DFT results

Within PET-OMat-S (machine-learned potential), tetragonal Hf1 Ir4 Ti1 Zn2 in I4mm, #107 is found to have a conventional cell volume of 483.6 Å³ and a number of atoms in the cell of 32.

monoclinic O11 Sc2 Ti4 in C2/c, #15 was studied in DFT-r2SCAN, where its unit-cell volume equals 744.6 Å³ and its number of formula units Z equals 4.

orthorhombic Al1 Cu1 Te2 in Fdd2, #43 was studied in SevenNet-0 (machine-learned potential), where its cell volume equals 894.6 Å³, its number of formula units Z equals 8 and its volume per atom equals 27.96 Å³.

AlB2-type WB2 was studied in MACE-MPA-0 (machine-learned potential), where its cell volume V (Z = 1) equals 26.26 Å³.

Within DFT-r2SCAN, tetragonal B2 Be1 Co1 Ir1 in P4/nmm, #129 is found to have a unit cell volume (10 atoms) of 89.80 Å³.

cubic Si1 Sn1 in Fm-3m, #225 was studied in DFT-r2SCAN, where its volume of the conventional unit cell equals 177.2 Å³, its number of formula units Z equals 4 and its volume per atom equals 22.16 Å³.

YCo3Cu2 in P6/mmm was studied in DFT-r2SCAN, where its volume of the conventional unit cell equals 84.48 Å³, its number of formula units Z equals 1 and its volume per atom equals 14.08 Å³.

RuRhNiIr in Cmm2 was studied in DFT-PBEsol, where its cell volume (Z = 2) equals 106.5 Å³ and its volume per atom equals 13.31 Å³.

Tl2HfCl2Br4 in C2/m was studied in DFT-PBEsol, where its unit-cell volume (Z = 2) equals 538.4 Å³ and its volume per atom equals 29.91 Å³.

Within DFT-HSE06, SrTh(BO3)2 in Pmc21 is found to have a cell volume V of 245.6 Å³ and a number of formula units Z of 2.

rock-salt ZnO in Fm-3m, #225 was studied in DFT-r2SCAN, where its cell volume equals 77.92 Å³ and its number of formula units Z equals 4.

BaIn2As2 in R-3m was studied in DFT-PBE, where its volume of the conventional unit cell (hexagonal axes, 15 atoms) equals 467.2 Å³.

MgAg4In in C2/m was studied in DFT-r2SCAN, where its cell volume equals 218.3 Å³ and its number of formula units Z equals 2.

BaCu2F8 in C2 was studied in DFT-r2SCAN, where its unit cell volume equals 341.4 Å³, its number of formula units Z equals 2 and its volume per atom equals 15.52 Å³.

Within DFT-r2SCAN, tetragonal Ce1 Pd1 Si3 in I4mm, #107 is found to have a unit cell volume of 179.4 Å³, a number of formula units Z of 2 and a volume per atom of 17.94 Å³.

Within DFT-r2SCAN, orthorhombic O10 Zr9 in Pnma, #62 is found to have a cell volume (76 atoms) of 954.6 Å³.

Within r2SCAN+rVV10, triclinic C8H7N5O2 in P-1, #2 is found to have a unit-cell volume of 435.6 Å³ and a number of formula units Z of 2.

InZr4N3 in P63/mmc was studied in DFT-r2SCAN, where its unit cell volume equals 235.4 Å³ and its number of atoms in the cell equals 16.

Within DFT-PBE, tetragonal O4 Ta1 Ti1 in I-4m2, #119 is found to have a conventional cell volume (12 atoms) of 152.7 Å³ and a volume per atom of 12.72 Å³.

Nb2RuIrAu2 in P2/m was studied in DFT-PBEsol, where its unit-cell volume (Z = 2) equals 192.1 Å³.

tetragonal As2 Ba1 Ni1 Ti1 in I-4m2, #119 was studied in PET-OMat-S (machine-learned potential), where its volume of the unit cell equals 220.9 Å³ and its number of atoms in the cell equals 10.

Within rSCAN, SnGe in Imm2 is found to have a volume of the conventional unit cell of 347.6 Å³ and a number of formula units Z of 6.

orthorhombic Hf1 N3 Nb1 Zr1 in Imm2, #44 was studied in DFT-PBE, where its unit-cell volume equals 137.9 Å³ and its number of atoms in the cell equals 12.

orthorhombic Cl1 Mg2 O4 P1 in Pna21, #33 was studied in DFT-r2SCAN, where its volume of the unit cell equals 417.6 Å³ and its number of formula units Z equals 4.

rhombohedral Ba1 Te2 Tl2 in R-3m, #166 was studied in r2SCAN+rVV10, where its volume of the unit cell (hexagonal axes) equals 667.4 Å³ and its number of formula units Z equals 3.

tetragonal C2 Fe1 Sc1 in P4/nmm, #129 was studied in DFT-r2SCAN, where its unit cell volume equals 82.96 Å³, its number of formula units Z equals 2 and its volume per atom equals 10.37 Å³.

Within r2SCAN+rVV10, trigonal Au1 Pd1 Tl3 in P3m1, #156 is found to have a cell volume of 116.1 Å³ and a number of atoms in the cell of 5.

Within MACE-MPA-0 (machine-learned potential), orthorhombic La1 N1 O2 Ti1 in I212121, #24 is found to have a cell volume V of 250.6 Å³ and a number of formula units Z of 4.

orthorhombic Nb2 O7 Si1 Sr2 in Pca21, #29 was studied in DFT-r2SCAN, where its unit cell volume equals 646.1 Å³ and its number of formula units Z equals 4.

Within r2SCAN+rVV10, monoclinic Rh1 Sb1 Si1 in P21, #4 is found to have a unit-cell volume of 580.2 Å³, a number of atoms in the cell of 30 and a volume per atom of 19.34 Å³.

Within DFT-r2SCAN, rhombohedral B6 Br1 K3 O10 in R3m, #160 is found to have a cell volume (hexagonal axes) of 784.8 Å³ and a number of formula units Z of 3.

SrPbTi2O6 in P4/mmm was studied in DFT-PBE, where its cell volume V (Z = 1) equals 123.1 Å³.